Simulation summary

quadruple perovskite DyCu3Fe4O12 [Im-3], at 300 K by r2SCAN+U → isotopically pure lattice thermal conductivity 3.1 W/(m K), isochoric heat capacity 3.18 MJ/(m³ K), heat capacity weighted anharmonic linewidth percent of frequency 3.2, cubic forces at classical thermal displacements percent of harmonic 14
Ga5Yb3O12 [Ia-3d, #230], at a temperature of 300 K by r²SCAN → isotopically pure lattice thermal conductivity 6.8 W/(m K), isochoric heat capacity 2.80 MJ/(m³ K), heat capacity weighted anharmonic linewidth percent of frequency 1.8, cubic forces at classical thermal displacements percent of harmonic 15